DFT results

Formula	Symmetry	Method	Unit cell volume [Å³]	Number of formula units Z
intermetallic Sc3Ga3Al2	Cmcm, #63	r²SCAN	592.6	4